r2SCAN gives Rb2GeSi3O9 [P63/m] a bandgap pressure coefficient αP of 84.3 meV/GPa, a theoretical ∂Eg/∂(ln V) of -7.80 eV, a theoretical volume deformation potential of the minimum direct band gap of -7.09 eV and a B of 92.5 GPa.
r2SCAN+U+rVV10 gives TlFeI₃ [Pnma] a bandgap pressure coefficient αP of -102 meV/GPa, a theoretical ∂Eg/∂(ln V) of 2.40 eV, a theoretical volume deformation potential of the minimum direct band gap of 2.34 eV, a volume scaling exponent of the magnetic moment of 0.03 and a B of 23.6 GPa.
r2SCAN gives orthorhombic yttrium indium oxide a bandgap pressure coefficient αP of 42.2 meV/GPa, a theoretical ∂Eg/∂(ln V) of -6.69 eV, a theoretical volume deformation potential of the minimum direct band gap of -6.69 eV and a B of 159 GPa.
r2SCAN+rVV10 predicts that C₁₂H₁₀Cl₂HgN₂O₄ [P1̄] has a bandgap pressure coefficient αP of -159 meV/GPa, a theoretical ∂Eg/∂(ln V) of 2.34 eV, a theoretical volume deformation potential of the minimum direct band gap of 2.59 eV and a B of 14.7 GPa.
r2SCAN predicts that AgCrTiS₄ [I2₁2₁2₁] has a bandgap pressure coefficient αP of -31.1 meV/GPa, a theoretical ∂Eg/∂(ln V) of 2.65 eV, a theoretical volume deformation potential of the minimum direct band gap of 2.65 eV, a volume scaling exponent of the magnetic moment of 0.43 and a B of 85.2 GPa.
r2SCAN+rVV10 predicts that NbOCl3 [P-421m] has a bandgap pressure coefficient αP of -65.5 meV/GPa, a theoretical ∂Eg/∂(ln V) of 0.98 eV, a theoretical volume deformation potential of the minimum direct band gap of 1.01 eV and a B of 15.0 GPa.
r2SCAN predicts that BaBi₂O₆ [Fddd] has a bandgap pressure coefficient αP of 54.5 meV/GPa, a theoretical ∂Eg/∂(ln V) of -4.50 eV, a theoretical volume deformation potential of the minimum direct band gap of -4.50 eV and a B of 82.5 GPa.
r2SCAN predicts that NaSr₃IrO₆ [R3̄c] has a bandgap pressure coefficient αP of -7.4 meV/GPa, a theoretical ∂Eg/∂(ln V) of 0.77 eV, a theoretical volume deformation potential of the minimum direct band gap of 0.97 eV, a volume scaling exponent of the magnetic moment of 0.12 and a B of 104 GPa.
r2SCAN gives BaCaTi₂O₆ [Amm2] a bandgap pressure coefficient αP of -2.1 meV/GPa, a theoretical ∂Eg/∂(ln V) of 0.16 eV and a B of 74.1 GPa.
r2SCAN+U predicts that CsZnVP₆O₁₈ [P1] has a bandgap pressure coefficient αP of 12.2 meV/GPa, a theoretical ∂Eg/∂(ln V) of -0.47 eV, a theoretical volume deformation potential of the minimum direct band gap of -0.37 eV, a volume scaling exponent of the magnetic moment of 0.05 and a B of 38.4 GPa.
r2SCAN gives NaYSiO4 [Pnma] a bandgap pressure coefficient αP of 44.8 meV/GPa, a theoretical ∂Eg/∂(ln V) of -4.67 eV, a theoretical volume deformation potential of the minimum direct band gap of -5.20 eV and a B of 104 GPa.
r2SCAN predicts that Cu₂ZrSe₂S [C2/m] has a bandgap pressure coefficient αP of -52.8 meV/GPa, a theoretical ∂Eg/∂(ln V) of 2.40 eV, a theoretical volume deformation potential of the minimum direct band gap of 0.79 eV and a B of 45.4 GPa.
r2SCAN+rVV10 predicts that silver(II) nitrate [P2₁/c] has a bandgap pressure coefficient αP of 16.6 meV/GPa, a theoretical ∂Eg/∂(ln V) of -0.46 eV, a theoretical volume deformation potential of the minimum direct band gap of 0.02 eV, a volume scaling exponent of the magnetic moment of 0.05 and a B of 27.5 GPa.
r2SCAN+rVV10 predicts that ZnSb₄(NH₃)₆S₇ [P1̄] has a bandgap pressure coefficient αP of -46.1 meV/GPa, a theoretical ∂Eg/∂(ln V) of 0.90 eV, a theoretical volume deformation potential of the minimum direct band gap of 1.16 eV and a B of 19.4 GPa.
r2SCAN predicts that Gd₃SbO₃ [C2/m] has a bandgap pressure coefficient αP of 13.3 meV/GPa, a theoretical ∂Eg/∂(ln V) of -1.33 eV, a theoretical volume deformation potential of the minimum direct band gap of -1.34 eV, a volume scaling exponent of the magnetic moment of 0.02 and a B of 100 GPa.
r2SCAN+U gives Li₂MgMn₃O₈ [P4₃32] a bandgap pressure coefficient αP of 17.5 meV/GPa, a theoretical ∂Eg/∂(ln V) of -2.32 eV, a theoretical volume deformation potential of the minimum direct band gap of -1.54 eV, a volume scaling exponent of the magnetic moment of 0.37 and a B of 133 GPa.
r2SCAN predicts that BaAlGeH [P3m1] has a bandgap pressure coefficient αP of 7.4 meV/GPa, a theoretical ∂Eg/∂(ln V) of -0.36 eV, a theoretical volume deformation potential of the minimum direct band gap of -0.96 eV and a B of 48.9 GPa.
r2SCAN+rVV10 predicts that Ba₃As₄ [Fdd2] has a bandgap pressure coefficient αP of -25.0 meV/GPa, a theoretical ∂Eg/∂(ln V) of 0.93 eV, a theoretical volume deformation potential of the minimum direct band gap of 0.93 eV and a B of 37.1 GPa.
r2SCAN+rVV10 predicts that C2H5NaO6P2Zn [P21/c] has a bandgap pressure coefficient αP of 74.8 meV/GPa, a theoretical ∂Eg/∂(ln V) of -2.62 eV, a theoretical volume deformation potential of the minimum direct band gap of -2.59 eV and a B of 35.0 GPa.
r2SCAN predicts that Hf₂Fe₂RhIrAl₂ [P4̄m2] has a bandgap pressure coefficient αP of 2.8 meV/GPa, a theoretical ∂Eg/∂(ln V) of -0.57 eV, a theoretical volume deformation potential of the minimum direct band gap of -0.59 eV and a B of 207 GPa.
r2SCAN gives Ba₂TiNbS₆ [R3̄m] a bandgap pressure coefficient αP of -29.8 meV/GPa, a theoretical ∂Eg/∂(ln V) of 1.78 eV, a theoretical volume deformation potential of the minimum direct band gap of 1.12 eV and a B of 59.8 GPa.
r2SCAN gives Sr₆Co(CN₂)₂N₃ [P2₁2₁2] a bandgap pressure coefficient αP of -24.0 meV/GPa, a theoretical ∂Eg/∂(ln V) of 1.50 eV, a theoretical volume deformation potential of the minimum direct band gap of 1.50 eV, a volume scaling exponent of the magnetic moment of 0.05 and a B of 62.6 GPa.
r2SCAN+rVV10 gives Cs₂(N₃)I [P4/mbm] a bandgap pressure coefficient αP of -75.7 meV/GPa, a theoretical ∂Eg/∂(ln V) of 1.32 eV, a theoretical volume deformation potential of the minimum direct band gap of 1.31 eV and a B of 17.4 GPa.
r2SCAN gives thallium dodecahydro-closo-dodecaborate [Fm3̄] a bandgap pressure coefficient αP of -100 meV/GPa, a theoretical ∂Eg/∂(ln V) of 1.53 eV and a B of 15.2 GPa.
r2SCAN+rVV10 predicts that C₁₂H₂₀Cl₈N₂Ni₃O₂ [P1̄] has a bandgap pressure coefficient αP of -53.9 meV/GPa, a theoretical ∂Eg/∂(ln V) of 1.01 eV, a theoretical volume deformation potential of the minimum direct band gap of 1.05 eV, a volume scaling exponent of the magnetic moment of 0.00 and a B of 18.8 GPa.
r2SCAN predicts that CsIOF₄ [Pnma] has a bandgap pressure coefficient αP of 10.5 meV/GPa, a theoretical ∂Eg/∂(ln V) of -0.14 eV, a theoretical volume deformation potential of the minimum direct band gap of -0.14 eV and a B of 13.1 GPa.
r2SCAN predicts that magnesium hydrogen sulfate [P2₁/c] has a bandgap pressure coefficient αP of 102 meV/GPa, a theoretical ∂Eg/∂(ln V) of -3.33 eV, a theoretical volume deformation potential of the minimum direct band gap of -3.33 eV and a B of 32.5 GPa.
r2SCAN+U gives CrHfVO₆ [P4₂nm] a bandgap pressure coefficient αP of -15.9 meV/GPa, a theoretical ∂Eg/∂(ln V) of 3.52 eV, a theoretical volume deformation potential of the minimum direct band gap of 3.19 eV, a volume scaling exponent of the magnetic moment of 0.18 and a B of 221 GPa.
r2SCAN gives Cu2HgSiS4 [I-42m] a bandgap pressure coefficient αP of 44.6 meV/GPa, a theoretical ∂Eg/∂(ln V) of -3.60 eV, a theoretical volume deformation potential of the minimum direct band gap of -3.60 eV and a B of 80.7 GPa.
r2SCAN+rVV10 predicts that InSiSe3 [P-31m] has a bandgap pressure coefficient αP of -58.5 meV/GPa, a theoretical ∂Eg/∂(ln V) of 1.52 eV, a theoretical volume deformation potential of the minimum direct band gap of -1.25 eV and a B of 26.0 GPa.
r2SCAN+rVV10 predicts that C₆H₈KN₅O₂ [C2/c] has a bandgap pressure coefficient αP of -33.0 meV/GPa, a theoretical ∂Eg/∂(ln V) of 0.47 eV, a theoretical volume deformation potential of the minimum direct band gap of 0.40 eV and a B of 14.1 GPa.
r2SCAN+rVV10 gives C3H4N3ORbS3 [P-1] a bandgap pressure coefficient αP of -97.8 meV/GPa, a theoretical ∂Eg/∂(ln V) of 1.64 eV, a theoretical volume deformation potential of the minimum direct band gap of 1.64 eV and a B of 16.8 GPa.